## C10H10AuCl5N2 [Ibam]
r²SCAN+rVV10 results
energy above hull: 183 meV/atom
cohesive energy: 4.54 eV/atom
density: 2.48 g/cm³
formation energy with spin-orbit coupling: -0.238 eV/atom

## C3H7NO4 [Pna21]
r²SCAN+rVV10 results
energy above hull: 410 meV/atom
cohesive energy: 4.16 eV/atom
density: 1.55 g/cm³

## Cu3In2(PO4)4 [P21/c]
r²SCAN+U results
energy above hull: 2 meV/atom
density: 4.49 g/cm³
observed: density 4.519 g/cm³ (monoclinic, calculated from X-ray cell)

## PbCu2O2 [C2/c]
r²SCAN results
energy above hull: 15 meV/atom
cohesive energy: 4.05 eV/atom
density: 8.09 g/cm³
formation energy with spin-orbit coupling: -0.742 eV/atom